[r²SCAN+rVV10] triclinic C6H11NO2 in P-1: elastic stiffness C44 = 11.5 GPa, elastic stiffness C55 = 4.8 GPa, elastic stiffness C66 = 6.2 GPa, elastic stiffness C14 = -4.6 GPa, elastic stiffness C15 = -3.3 GPa, elastic stiffness C16 = -2.9 GPa
[r²SCAN] monoclinic CuYSe2 in P21/c: EFG V_zz (Y) = -4.53 ×10²¹ V/m², electric field gradient asymmetry η at the yttrium nucleus = 0.52, EFG V_zz (Cu) = 1.12 ×10²¹ V/m², electric field gradient asymmetry η at the copper nucleus = 0.41, Cu quadrupolar coupling constant C_Q (absolute value) = 5.94 MHz, highest pure quadrupole resonance frequency of copper = 3.05 MHz
[DFT-LDA] hexagonal WRuP2 in P63/mmc: density of states within about 0.2 eV of the Fermi energy = 0.473 states/eV per atom
[r²SCAN+U shifted to the HSE06 gap] RaCo(SO4)2 in P-1: static refractive index n(0) = 1.64, clamped-ion dielectric permittivity ε(∞) = 2.70, index of refraction at 589 nm = 1.66, long-wavelength birefringence = 0.028, birefringence (λ = 589 nm) = 0.029, Abbe's number = 70
[r²SCAN] tetragonal CuPd6Hf in P4/mmm (remark: metallic, and in good metals electrons carry most of the heat): ratio of bulk to shear moduli (K/G) = 3.26, longitudinal sound velocity = 4.60 km s⁻¹, v_t = 2.15 km s⁻¹, Debye sound velocity v_D = 2.42 km s⁻¹, Debye temperature = 292 K, minimal lattice thermal conductivity (k_min) = 0.81 W/m·K
[r²SCAN] orthorhombic AlIn5La6 in Immm: La 5d partial density of states at the Fermi level per eV per La atom = 0.50, La 4f partial density of states at the Fermi level per eV per La atom = 0.052, In 5s partial density of states at the Fermi level per eV per In atom = 0.034, In 5p partial density of states at the Fermi level per eV per In atom = 0.17, Al 3p partial density of states at the Fermi level per eV per Al atom = 0.20
[r²SCAN+rVV10] trigonal GaInSe3 in P31c: crystal density = 5.33 g cm⁻³, ΔE vs. competing phases = 32 meV atom⁻¹, energy of cohesion = 3.42 eV/atom
[GGA-PBEsol] Hf3Co6Al2In in Immm: enthalpy of formation = -0.5 eV/atom
[r²SCAN] Rb2(AsF6)F2 in C2/m: energy above the convex hull = 44 meV atom⁻¹, energy of cohesion = 3.48 eV/atom, crystal density = 3.12 g cm⁻³
[r²SCAN] GdYW2Si2C in Cm: Gd 5d orbital occupancy per atom = 2.2, Gd 4f orbital occupancy per atom = 7.0, DOS-weighted average of E − E_F over occupied Gd 4f states = -5.00 eV, Y 4d orbital occupancy per atom = 2.1, DOS-weighted average of E − E_F over occupied Y 4d states = -2.72 eV, W 5d orbital occupancy per atom = 5.0
[r²SCAN+DMFT at 600 K with no U on the anions] hexagonal CrCuS2 in P63mc: photon energy at which an insulator's DMFT absorption coefficient reaches 5 μm⁻¹ = 1.0 eV, α_sol (200 nm insulator film, DMFT) = 84 %, absorption coefficient at a wavelength of 633 nm from dynamical mean-field theory = 34.7 per μm, DMFT-calculated reflectivity R at λ = 633 nm = 40 %
[GGA-PBEsol] tetragonal TiAg2BeSe4 in I-4, at 3 GPa (remark: without LO-TO splitting): highest-frequency Γ mode without LO–TO splitting = 495 cm^-1